formula; space group; functional; result
YI9; R-3c; r²SCAN+rVV10; magnetic moment 0.00 μB/formula unit
Pd5GaAs; P4/mmm; r²SCAN; net moment 0.00 μB/formula unit
TiCu2; I4/mmm; r²SCAN; magnetic moment 0.00 μB/formula unit
Pd8Ge2Sb; C2/m; r²SCAN; magnetic moment 0.00 μB per formula unit